Computed values

| formula | space group | method | remark | result |
|---|---|---|---|---|
| Rh3S8 | R-3 | DFT-r2SCAN | - | total magnetic moment 0.00 μB per formula unit |
| Y₂CoPt₃Si₄ | #115 | v2-sregTM | other calculations of this phase find no net moment | total magnetic moment 0.92 μB/formula unit |
| ScZrMn4 | F-43m | AM05 | other calculations of this phase find no net moment | total spin moment 1.86 μB per formula unit |
| V4Co5Pd | Cm | DFT-r2SCAN | doubtful; another spin order may be lower | magnetic moment per formula unit 1.81 μB |
| CuSbTeS | #62 | DFT-HSE06 | - | total magnetic moment 0.00 μB/formula unit |
| PuPt₂ | #227 | DFT-r2SCAN | - | magnetic moment 5.28 μB/formula unit |
| HfNbO4 | C2/c | DFT-r2SCAN | - | magnetic moment 0.00 μB/formula unit |
| CuGeON | #26 | DFT-r2SCAN | - | net moment per formula unit 0.00 μB |
| Sr8Pt8PoTe7O48 | P312 | r2SCANh | - | net moment 0.00 μB/formula unit |
| ZrMoGa₃ | #12 | DFT-r2SCAN | - | magnetic moment per formula unit 0.00 μB |
| BaSrZrO₄ | #59 | DFT-r2SCAN | - | magnetic moment 0.00 μB per formula unit |
| MnCr2S4 | P-1 | HSE12 | - | magnetic moment 0.00 μB per formula unit |
| Hf₄CN₃ | #47 | DFT-PBEsol | - | net moment 0.00 μB per formula unit |
| EuIr₂P₂ | #154 | DFT-r2SCAN | - | net magnetic moment 0.00 μB per formula unit |
| Ni₃Cr₄NbO₁₂ | #146 | r2SCAN+U | the magnetic order is undecided | net moment 0.00 μB/formula unit |
| MnIn2SnO6 | R3 | TPSS | other calculations of this phase find no net moment | total spin moment 4.99 μB per formula unit |
| Sr₂RhC₂ | #164 | DFT-r2SCAN | - | magnetic moment per formula unit 0.00 μB |
| YbFe₂O₄ | #166 | r2SCAN+D3 | in its own antiferromagnetic order | net magnetic moment 0.00 μB per formula unit |
| KMnOF₂ | #140 | DFT-r2SCAN | - | total spin moment 0.00 μB/formula unit |
| MnNiZn2 | P4/mmm | DFT-PBEsol | another spin order may be lower | net magnetic moment 2.66 μB/formula unit |
| Mn3Ga2Al | Cmmm | DFT (LDA) | other calculations of this phase find no net moment | total spin moment per formula unit 7.17 μB |
| TiFe₆Si₆ | #191 | DFT-r2SCAN | - | magnetic moment 0.31 μB per formula unit |
| CsBiF₄ | #166 | DFT-r2SCAN | - | total magnetic moment 0.00 μB per formula unit |
| CaMg₆B₂ | #156 | DFT-PBEsol | - | total magnetic moment 0.00 μB/formula unit |
| Fe₂CoNi | #225 | DFT-r2SCAN | - | total magnetic moment 8.8 μB per formula unit |
| TiGa₃O₆ | #146 | optB88-vdW | another spin order may be lower | net magnetic moment 0.97 μB/formula unit |
| CuCo₃ | #187 | DFT-PBE | another spin order may be lower | total magnetic moment 5.00 μB/formula unit |
| MnFe₄Co₂Pd | #123 | DFT-r2SCAN | another spin order may be lower | magnetic moment 19.45 μB per formula unit |
| Ba₃PuZr₂O₉ | #164 | r2SCAN+U | - | magnetic moment 0.00 μB/formula unit |
| Co₃Ga₂Sn₂ | #8 | DFT-PBE | another spin order may be lower | net magnetic moment 2.16 μB per formula unit |
| Sc2RuTe2 | I-42d | DFT-r2SCAN | - | total spin moment per formula unit 0.00 μB |
| BiRhO₃ | #161 | DFT-HSE06 | - | net moment 0.00 μB per formula unit |